Simulation summary

Q: What does DFT-r2SCAN give for Nd3Ni13B2 (P6/mmm)?
A: The longitudinal sound velocity is 5.48 km/s, the S-wave velocity V_S is 2.94 km/s and the Debye temp. is 415 K.
When it is measured, the Debye temperature is 285.9 K (calorimetric).

Q: What does DFT-HSE06 give for Ho2LuN3 (P-3m1) (remark: 4f levels left out)?
A: The computed band gap E_g is 0.87 eV.